Simulation summary

Calculations on trigonal Mn<sub>2</sub>NaSe<sub>3</sub> [P-3m1] with DFT-r2SCAN yield a net spin moment of 0.00 μB per atom.
Calculations on tetragonal IrRu<sub>7</sub> [P4/mmm] with MGGAC yield a net spin moment of 0.86 μB per atom.